- scheelite-type sodium metaperiodate: PBE+D3 unit cell volume (Z = 4) 341.0 Å³, volume per atom 14.21 Å³
- ZnInAgSiTe4 [No. 82]: HSE06 unit cell volume 534.9 Å³, number of atoms in the cell 16
- Nb4Sr5O15 [No. 150]: r2SCAN unit cell volume 320.4 Å³, number of formula units Z 1, volume per atom 13.35 Å³
- zinc-blende cadmium(II) selenide: PBE+D3 unit cell volume 230.7 Å³, number of atoms in the cell 8
- LiAmTi2O6 [Pmc21]: r2SCAN cell volume 222.8 Å³, number of formula units Z 2, volume per atom 11.14 Å³
- RbSrSb [P4/nmm]: HSE06 cell volume (6 atoms) 277.1 Å³
- AlIn3O6 [No. 148]: r2SCAN unit-cell volume (hexagonal axes) 709.8 Å³, number of atoms in the cell 60
- Al3Cu [No. 139]: MACE-MPA-0 (machine-learned potential) unit-cell volume 120.9 Å³, number of formula units Z 2
- SnHfO4 [No. 123]: PBEsol unit-cell volume (6 atoms) 64.98 Å³
- Zn6AgCu5Sr6 [No. 174]: PET-OMat-S (machine-learned potential) unit cell volume 417.1 Å³, number of formula units Z 1
- Al3AgIn4 [No. 123]: HSEsol+SOC cell volume (8 atoms) 164.4 Å³
- Mn5Sc2 [No. 8]: r2SCAN volume of the unit cell (Z = 2) 235.3 Å³
- CdHg4Se2Te3 [No. 160]: PET-OMat-S (machine-learned potential) unit cell volume (hexagonal axes, 30 atoms) 1028 Å³
- Cs4SnGe8 [I4mm]: r2SCAN unit cell volume (26 atoms) 1005 Å³
- Zr2CN [No. 166]: vdW-DF2 unit cell volume (hexagonal axes, 12 atoms) 160.7 Å³
- GeBi2Te4 [R3m]: LDA volume of the unit cell (hexagonal axes) 645.4 Å³, number of formula units Z 3